DFT results

With HSE06, we obtain for Bi2Zn (space group P-3m1) an average electron speed at the Fermi level of 9.139 10⁵ m/s.
With HSEsol, we obtain for InTi (space group Pmma) (remark: doubtful) an average electron speed at the Fermi level of 3.330 10⁵ m/s.
Calculations on PdNiAuIn (space group Pmmm) (-3% biaxial strain in the (001) plane, other dimensions held) with OFR2 (remark: doubtful) yield an average electron speed at the Fermi level of 4.343 10⁵ m/s.
With WC, we obtain for Au3Cu (space group Pm-3m) an average electron speed at the Fermi level of 9.290 10⁵ m/s.
Calculations on RhPdYMg (space group F-43m) with PBEsol yield an average electron speed at the Fermi level of 4.584 10⁵ m/s.
Calculations on WMoRh2 (space group Cmmm) with r2SCAN (remark: doubtful) yield an average electron speed at the Fermi level of 6.421 10⁵ m/s.
Calculations on ZnCuAu2 (space group P4/mmm) with LDA (remark: doubtful) yield an average electron speed at the Fermi level of 11.52 10⁵ m/s.
Calculations on Cu3Au-type Cu3Pt with rSCAN (remark: doubtful) yield an average electron speed at the Fermi level of 5.709 10⁵ m/s.
Calculations on Sn2SiC (space group P3m1) (+2% uniaxial strain along [0001], other dimensions held) with LDA (remark: doubtful) yield an average electron speed at the Fermi level of 3.802 10⁵ m/s.
With vdW-DF3-opt2, we obtain for RuGe (space group P63/mmc) (started as NiAs type) (remark: doubtful) an average electron speed at the Fermi level of 1.953 10⁵ m/s.
With BEEF-vdW, we obtain for ZnCa (space group Cmcm) (+2.4% shear strain between [100] and [010]) (remark: doubtful) an average electron speed at the Fermi level of 4.447 10⁵ m/s.
Calculations on Ti2CS (space group R3m) (on the lattice of Hf2CS) with r2SCAN yield an average electron speed at the Fermi level of 2.668 10⁵ m/s.